Simulation summary

Compound	Symmetry	Case	Functional	Remark	Energy relative to the Cm ordering with 60% unlike pairs [meV atom⁻¹]
monoclinic Rb2GeBr3Cl2I	Cm	50% unlike-species pairs, Cm ordering	DFT (r2SCAN)	doubtful: it includes the strain energy of another functional's geometry	-1.472